[PBEsol+DMFT at 600 K, paramagnetic] Cs3Fe2F9 (P6_3/mmc, No. 194): largest DMFT instantaneous on-site magnetic moment (z component) = 4.82 μ_B, largest long-lived local moment along one axis in paramagnetic DMFT = 4.81 μ_B